Simulation summary

Formula  Symmetry  Functional  Result
lithium antimonate (LiSbO3)  C2/m  DFT (r2SCAN)  volume of the unit cell 232.0 Å³; number of atoms in the cell 20; volume per atom 11.60 Å³
CaPbV2O8  C2  DFT (r2SCAN)  unit cell volume (Z = 2) 319.0 Å³
sidorenkite (Na3MnCPO7)  -  DFT (r2SCAN)  unit cell volume (26 atoms) 305.6 Å³; volume per atom 11.75 Å³
Tl4Sb4O13  F-43m  DFT (r2SCAN)  unit cell volume (Z = 4) 1176 Å³
Ba4Zn2As3P  Cm  hybrid DFT (HSE06)  conventional cell volume (20 atoms) 604.7 Å³
Cs2PtIClBr2  Pm  hybrid DFT (HSE06)  unit cell volume (7 atoms) 308.5 Å³; volume per atom 44.07 Å³
YZrCo6B4  Pmmm  DFT (r2SCAN)  unit cell volume (Z = 1) 125.8 Å³; volume per atom 10.48 Å³
B3 zinc oxide  -  DFT-LDA  unit-cell volume (Z = 4) 92.00 Å³
MgZr2Te  Fm-3m  r2SCAN+rVV10  unit-cell volume (16 atoms) 350.2 Å³
CdZn3S2Se2  Pm  hybrid DFT (HSE06)  unit-cell volume (8 atoms) 183.0 Å³; volume per atom 22.88 Å³
SrMg2Cu  Cmcm  BEEF-vdW  volume of the unit cell (16 atoms) 412.0 Å³
BiCoRh2O5  Cmcm  r2SCAN+U  unit cell volume (Z = 4) 414.0 Å³